Simulation summary

Task: estimate the DFT-HSE06 result for Li₂SiN₂ (space group I4/mmm, tetragonal) (cell parameters taken from Li₂CN₂).
Answer: calculated band gap 1.5 eV

Task: estimate the r2SCAN+U result for CrAlHg₂F₅ (space group Cmmm, orthorhombic).
Answer: calculated band gap 0.4 eV

Task: estimate the DD-r2SCANH with spin-orbit coupling result for ordered Sr₀.₂₅Ca₀.₇₅O (space group R-3m, rhombohedral).
Answer: calculated band gap 6.4 eV

Task: estimate the DFT-r2SCAN result for KCsO (space group P4/nmm, tetragonal).
Answer: calculated band gap 1.9 eV

Task: estimate the DFT (LDA) result for ordered Na₀.₅Li₁.₅S (space group Pn-3m, cubic).
Answer: calculated band gap 3.4 eV

Q: What does DFT-r2SCAN give for Bi₄SrTe₃ (space group Pm-3m, cubic)?
A: The calculated band gap is 0.0 eV.

Q: What does DFT-HSE06 give for ScAu₃Cl₆ (space group C2/m, monoclinic)?
A: The calculated band gap is 3.0 eV.

Q: What does DFT-HSE06 give for rhombohedral barium titanium oxide?
A: The calculated band gap is 3.7 eV.
In the lab, BaTiO3 (tetragonal, P4mm) shows a band gap of 3.3 eV.